We ran r²SCAN on trigonal BaSi4O9 [P321, no. 150] and found that its thermal pressure slope ∂Pth/∂T along a at 300 K is 1.7 MPa/K, its thermal pressure coefficient along the b axis at 300 K is 1.7 MPa/K and its temperature derivative of thermal pressure in the c direction at 300 K is 1.6 MPa/K. We ran r²SCAN on post-perovskite IrCaO3 and found that its thermal pressure slope ∂Pth/∂T along a at 300 K is 3.8 MPa/K, its thermal pressure coefficient along the b axis at 300 K is 4.1 MPa/K and its temperature derivative of thermal pressure in the c direction at 300 K is 4.3 MPa/K. We ran r2SCAN+U on CoCO3 [R-3c] and found that its thermal pressure slope ∂Pth/∂T along a at 300 K is 3.4 MPa/K, its thermal pressure coefficient along the b axis at 300 K is 3.4 MPa/K and its temperature derivative of thermal pressure in the c direction at 300 K is 4.0 MPa/K. When Sc3InN2 [P63/mmc] is calculated with r²SCAN, the thermal pressure slope ∂Pth/∂T along a at 300 K is 3.4 MPa/K, the thermal pressure coefficient along the b axis at 300 K is 3.4 MPa/K and the temperature derivative of thermal pressure in the c direction at 300 K is 2.8 MPa/K.